Computed values

- MgNi5Ga4 (P4/mmm): r2SCAN meta-GGA wavelength of the reflectance dip 610 nm, reflectivity at the dip 41 %